{"compound": "Hf2Co3Ni", "space_group": "R-3m", "method": "DFT-r2SCAN", "unit cell volume (hexagonal axes) [Å³]": 245.9, "number of atoms in the cell": 18}
{"compound": "VZnGa2", "space_group": "I-4m2", "method": "vdW-DF3-opt2", "unit cell volume [Å³]": 114.2, "number of formula units Z": 2, "volume per atom [Å³]": 14.27}
{"compound": "BaSr2As14", "space_group": "P2_1/c", "method": "r2SCAN+rVV10", "unit cell volume [Å³]": 904.4, "number of formula units Z": 2}
{"compound": "FrGaTe2", "space_group": "P6_3/mmc", "method": "PET-MAD-S 1.6 (machine-learned potential)", "unit cell volume (8 atoms) [Å³]": 280.9}
{"compound": "AlSb", "space_group": "F-43m", "method": "r2SCAN+D3(BJ)", "unit cell volume [Å³]": 232.0, "number of atoms in the cell": 8, "volume per atom [Å³]": 29.00}
{"compound": "Ta4W5", "space_group": "C2/m", "method": "DFT-PBEsol", "unit cell volume [Å³]": 296.1, "number of atoms in the cell": 18}
{"compound": "Pd3NiCu2", "space_group": "P4/mmm", "method": "DFT-PBEsol", "unit cell volume (Z = 1) [Å³]": 77.31}
{"compound": "Tb2FeSi2", "space_group": "C2/m", "method": "DFT-r2SCAN", "unit cell volume (20 atoms) [Å³]": 391.0}